Calculated properties

La3Pb (Pm-3m) / r²SCAN (remark: the crystal is unstable) / exothermicity of the reaction with Mg(s) 0.55 eV per Mg atom